Computed values

Within DFT-r2SCAN, KAgSO4 (space group I-4) is found to have a unit cell volume of 262.6 Å³ and a number of atoms in the cell of 14.